{"compound": "Li4HF3", "space_group": "Pm-3m", "method": "PET-MAD-S 1.6 (machine-learned potential)", "lowest optical phonon at the zone centre (negative if imaginary) [cm⁻¹]": 253.5}
{"compound": "VBaSbO6", "space_group": "P-31c, no. 163", "method": "DFT (r2SCAN)", "remark": "without LO-TO splitting", "highest zone-center phonon frequency [cm-1]": 698}
{"compound": "C18H12AuS12", "space_group": "P-1, no. 2", "method": "r2SCAN+rVV10", "net spin moment (with spin-orbit coupling) [μB per formula unit]": 0.36}
{"compound": "InNi3La2Ge4", "space_group": "P-4m2, no. 115", "method": "DFT (r2SCAN)", "mean Bader basin volume (La) [Å³]": 21.2, "mean Bader basin volume (Ni) [Å³]": 15.2, "mean Bader basin volume (In) [Å³]": 19.6, "mean Bader basin volume (Ge) [Å³]": 19.2}
{"compound": "beta-Ca2SiO4", "space_group": "P21/c", "system": "O vacancy, site 4e at 0.15 0.17 0.14", "method": "r2SCAN with HSE06 band edges", "transition level above valence band (+2/0) [eV]": 3.70, "transition level below conduction band (+2/0) [eV]": 2.94, "transition level above valence band (0/-1) [eV]": 6.14, "transition level below conduction band (0/-1) [eV]": 0.50}
{"compound": "zinc-blende aluminum phosphide", "space_group": "F-43m, no. 216", "method": "vdW-DF3-opt2", "lattice constant a [Å]": 5.486, "lab value": "a = 5.451 Å (cubic)"}
{"compound": "SnGa5Zn", "space_group": "P4/mmm, no. 123", "method": "DFT (r2SCAN)", "absorption of a small sphere in water (400 to 700 nm) [μm²/μm³]": 4.1, "absorption of a small sphere in water (700 to 1350 nm) [μm²/μm³]": 0.95}
{"compound": "La6Bi2AsTe3", "space_group": "C2/m", "method": "r2SCAN+rVV10", "elastic constant (C44) [GPa]": 64.2, "elastic constant (C55) [GPa]": 25.6, "elastic constant (C66) [GPa]": 21.3, "elastic constant (C15) [GPa]": 19.1, "elastic constant (C25) [GPa]": -9.9, "elastic constant (C35) [GPa]": -7.5}
{"compound": "Cu3Ag3P2S8", "space_group": "P1, no. 1", "system": "copper vacancy (V_{Cu})", "method": "a hydrogen-like model (on r2SCAN's band mass)", "remark": "a hydrogen-like estimate", "defect's acceptor level, above the valence-band top [eV]": 0.13, "defect's deepest level, from the nearer band edge [eV]": 0.13}
{"compound": "KMgH3 (110)/Sr2Ta2O7 (010) interface", "method": "r2SCAN+rVV10", "work of separation [J/m²]": 0.708, "shortest distance across [Å]": 2.35, "interface dipole [eV]": 0.563}
{"compound": "Ti2HfC3", "space_group": "P-3m1, no. 164", "method": "DFT (r2SCAN)", "density [g/cm³]": 7.85, "energy above competing phases [meV/atom]": 43, "cohesive energy [eV/atom]": 7.40, "states at Fermi level [per eV per atom]": 0.13}
{"compound": "Sr2GeSi", "space_group": "P21/m", "method": "DFT (r2SCAN)", "states at the Fermi level per eV per atom of its element (Sr 4d)": 0.33, "states at the Fermi level per eV per atom of its element (Ge 4s)": 0.025, "states at the Fermi level per eV per atom of its element (Ge 4p)": 0.14, "states at the Fermi level per eV per atom of its element (Si 3p)": 0.14}